1. Ag3AsS4 [Pmn21], interstitial Ag: r2SCAN with HSE06 band edges (remark: further charges may be stable) zero-phonon energy for hole capture at a centre of charge -1 1.13 eV, dFC (hole capture, initial charge state -1) 0.31 eV, avg. phonon energy (h⁺ capture at q = -1) 19 meV, lower limit on the Huang–Rhys factor for hole capture by a center of charge -1 15.9, classical NMP hole-capture barrier (initial charge state -1) 0.54 eV, emission peak energy for radiative hole capture in charge state -1 0.82 eV
2. Ti3ZnB4 [Pmmm]: r2SCAN shear modulus 184 GPa, modulus of elasticity in tension 423 GPa
3. Mg2ScNbN4 [P2/m]: r2SCAN shear modulus 147 GPa, modulus of elasticity in tension 353 GPa, Poisson coefficient 0.20, mass density 4.71 g/cm3, inverse volume compressibility 197 GPa, universal anisotropy index A^U 0.43
4. Ag3PO4 (silver orthophosphate) [R3c]: r2SCAN enthalpy of formation -1.22 eV atom⁻¹ [experiment: Ag3PO4 (P-43n): formation enthalpy = -1005 kJ/mol, or -1.302 eV/atom (298 K)]
5. diamond-cubic germanium [Fd-3m], H_i–B_Ge complex: HSE06 (remark: at or just beyond a band edge in HSE06) E(2-/0) - E_VBM 0.75 eV, E_CBM - E(2-/0) -0.01 eV
6. VCrRh6 [P-6m2]: r2SCAN bandwidth of spin-wave excitations 238 meV
7. Ag2AlGeTe4 [Pmn21]: r2SCAN+rVV10 distance between the nearest aluminum and tellurium atoms 2.60 Å, distance between the nearest germanium and tellurium atoms 2.69 Å, distance between the nearest silver and tellurium atoms 2.74 Å
8. Al4SnO7 [#31], neodymium on the tin site: r2SCAN with HSE06 band edges (remark: further charges may be stable) zero-phonon energy for hole capture at a centre of charge 0 3.52 eV, dFC (hole capture, initial charge state 0) 1.52 eV, avg. phonon energy (h⁺ capture at q = 0) 45 meV, lower limit on the Huang–Rhys factor for hole capture by a center of charge 0 33.9, classical NMP hole-capture barrier (initial charge state 0) 0.66 eV, emission peak energy for radiative hole capture in charge state 0 2.00 eV
9. C36H34O2 [P-1]: r2SCAN+rVV10 shifted to the HSE06 gap n (λ = 589 nm, E at 41° to a) 1.80, n (λ = 589 nm, E at 51° to a) 2.02, real part of the refractive index at 589 nm with the electric field 43° off the b axis 2.52
10. GdZnAl [P63/mmc]: r2SCAN per-atom electron population of the occupied Al(3p) states 2.7, occupied Al 3p band center relative to the Fermi level -2.04 eV
11. film of Mg(0001) on Ta2N(0001): r2SCAN+rVV10 work of separation W_sep 3.17 J/m^2, minimum interfacial distance 3.01 Å, V_CPD -1.10 eV
12. AuCdSb [F-43m]: r2SCAN atomic volume 24.0 Å³ per atom
13. Mn8Ge [Fmmm]: Meep, on r2SCAN wire-grid polarizer extinction ratio at 365 nm 28.3 dB, wire-grid transmittance T at λ = 365 nm 66 %
14. ordered V2Te0.5Se0.5 [Imma]: PBEsol+DMFT largest long-lived d-shell local moment in the paramagnetic state 0.313 μB, maximum instantaneous local moment of a d shell 1.933 μB, quasiparticle mass enhancement 1.322
15. CsCr3F9 [P6/mmm]: r2SCAN+U degree of spin polarization of the current 100 %
16. Nb4ZnAlN2 [P-6m2]: PBEsol (remark: without LO-TO splitting) maximum zone-center phonon frequency (no LO-TO splitting) 570 cm^-1